Computed values

With HISS, we obtain for calcium silver phosphide (CaAg$_{4}$P$_{2}$) [Cmmm, no. 65] a unit cell volume of 259.3 Å³ and a number of formula units Z of 2.
With rev-vdW-DF2, we obtain for SnP$_{2}$S$_{6}$ [R3, no. 146] a conventional cell volume (hexagonal axes, Z = 3) of 609.9 Å³.
With DFT-r2SCAN, we obtain for titanium molybdenum carbide (TiMoC) [I-4m2, no. 119] a unit cell volume (12 atoms) of 155.4 Å³.
With r2SCAN+rVV10, we obtain for iron gallium sulfide (Fe$_{2}$Ga$_{2}$S$_{5}$) [P-3m1, no. 164] a volume of the unit cell (9 atoms) of 170.1 Å³ and a volume per atom of 18.90 Å³.
With DFT (LDA), we obtain for CuPt-ordered Ga$_{2}$AsSb a cell volume (hexagonal axes, 12 atoms) of 303.0 Å³ and a volume per atom of 25.25 Å³.
Calculations on Ag$_{5}$SbO$_{4}$Se [P4/nmm, no. 129] with MACE-MPA-0 (machine-learned potential) yield a unit cell volume (Z = 2) of 399.1 Å³.
With PET-OMAD-S (machine-learned potential), we obtain for SrCa4CdTe6 [C2/m] a cell volume of 750.9 Å³, a number of formula units Z of 2 and a volume per atom of 31.29 Å³.
Calculations on intermetallic LaYMg$_{5}$Cd [P4/mmm, no. 123] with DFT-r2SCAN yield a unit-cell volume of 197.7 Å³ and a number of atoms in the cell of 8.
Calculations on B1 lead telluride with DFT-PBEsol yield a unit cell volume (8 atoms) of 266.6 Å³.
Calculations on intermetallic NbNiSn [F-43m, no. 216] with r2SCAN+rVV10 yield a unit cell volume (12 atoms) of 211.2 Å³.
With DFT-PBEsol, we obtain for intermetallic NiAu$_{2}$Zn$_{3}$ [P4/mmm, no. 123] a unit cell volume (Z = 1) of 84.20 Å³.
With EAM (force field), we obtain for PtAg3 [Pm-3m] a volume of the unit cell of 63.72 Å³ and a number of atoms in the cell of 4.